formula	space group	functional	result
indium gallium aluminum nitride (In₂GaAl₃N₆)	Cm	MACE-MPA-0 (machine-learned potential)	cell volume (Z = 2) 297.8 Å³
molybdenum tungsten oxide (MoWO₆)	P4/n	DFT-r2SCAN	cell volume V (16 atoms) 217.0 Å³
W₃Ge₂Si₄	C2/m	SevenNet-l3i5 (machine-learned potential)	volume of the unit cell (18 atoms) 256.2 Å³; volume per atom 14.24 Å³
Ra2RhH4	I4/mmm	DFT-PBEsol	unit cell volume (14 atoms) 260.4 Å³
Li2TiN2	P-3m1	DFT-HSE06	conventional cell volume (Z = 1) 43.19 Å³; volume per atom 8.639 Å³
sodium magnesium phosphide (NaMg₄P₃)	P4/mmm	r2SCAN+rVV10	conventional cell volume (8 atoms) 179.0 Å³
Mg₄RhCd₂Ag intermetallic	R3̄m	SevenNet-0 (machine-learned potential)	unit cell volume (hexagonal axes, 24 atoms) 450.8 Å³
MnFe₂Pt₄Co₅ intermetallic	Pmmm	SevenNet-l3i5 (machine-learned potential)	volume of the conventional unit cell (Z = 1) 152.1 Å³; volume per atom 12.67 Å³
IrAsO₄	I4₁md	DFT-PBEsol	unit cell volume (24 atoms) 249.1 Å³
Ti₃VC₂N₂	C2/m	PET-OMat-S (machine-learned potential)	cell volume V (Z = 2) 154.3 Å³
CdZn₃SeSTe₂	Cm	Stillinger-Weber (force field)	unit cell volume (16 atoms) 416.8 Å³; volume per atom 26.05 Å³
NaLa2TlSeS3	Pm	DFT-HSE06	cell volume 229.7 Å³; number of atoms in the cell 8; volume per atom 28.71 Å³
rhenium ruthenium aluminum silicide (Re₈RuAl₂Si₃)	P4/mmm	DFT-r2SCAN	cell volume V 190.4 Å³; number of atoms in the cell 14
ZrNiGeSi	Pmn2₁	PET-OMat-S (machine-learned potential)	unit-cell volume 124.6 Å³; number of formula units Z 2
palladium copper boride (Pd₆Cu₂B)	Fm3̄m	DFT-PBEsol	volume of the conventional unit cell 485.8 Å³; number of atoms in the cell 36
Ba₃(AsO₄)₂	R3̄m	r2SCAN+rVV10	volume of the unit cell (hexagonal axes) 606.5 Å³; number of formula units Z 3; volume per atom 15.55 Å³